DFT results

## SrZr4(AsO4)6 (R-3, rhombohedral), F at the O position (FO), Wyckoff site 18f, x = 0.08, y = 0.22, z = 0.7
HSE06 results
(+/-) transition level above the valence band: 3.11 eV
(+/-) transition level below the conduction band: 3.30 eV

## CdInPS (R3m), interstitial H
r2SCAN+rVV10 with HSE06 band edges results
remark: further charges may be stable
(+/-) transition level above the valence band: 1.55 eV
(+/-) transition level below the conduction band: 0.03 eV

## Li4GeO4 (Cmcm, orthorhombic), Ge vacancy (VGe)
HSE06 results
remark: further charges may be stable
(2+/0) transition level above the valence band: 1.84 eV
(2+/0) transition level below the conduction band: 4.35 eV
(0/-) acceptor level above the valence band: 2.48 eV
(0/-) acceptor level below the conduction band: 3.71 eV
(-/2-) double acceptor level above the valence band: 3.22 eV
(-/2-) double acceptor level below the conduction band: 2.97 eV

## 4M-YSeF, O at the F position (OF), crystallographic site 2e, x/a = 0.55, y/b = 0.25, z/c = 0.04
r2SCAN with HSE06 band edges results
(0/-) acceptor level above the valence band: 0.04 eV
(0/-) acceptor level below the conduction band: 3.01 eV

## 3R-MoSeS (R3m), Re on Mo's site
r2SCAN+rVV10 with HSE06 band edges results
(+/0) donor level above the valence band: 1.19 eV
(+/0) donor level below the conduction band: 0.19 eV

## ZnAlAsSe (R3m, rhombohedral), Al vacancy (VAl)
r2SCAN with HSE06 band edges results
(0/-) acceptor level above the valence band: 0.82 eV
(0/-) acceptor level below the conduction band: 1.60 eV
(2-/3-) triple acceptor level above the valence band: 1.84 eV
(2-/3-) triple acceptor level below the conduction band: 0.57 eV

## TlRe3Se4Cl2 (P-1, triclinic), interstitial H (H(i))
r2SCAN+rVV10 with HSE06 band edges results
(+/-) transition level above the valence band: 1.33 eV
(+/-) transition level below the conduction band: 0.86 eV

## La4Bi2S9 (Pnma, orthorhombic), S vacancy (VS), 4c (0.5, 0.25, 0.61)
r2SCAN+rVV10 with HSE06 band edges results
remark: further charges may be stable
(2+/0) transition level above the valence band: 1.13 eV
(2+/0) transition level below the conduction band: 0.58 eV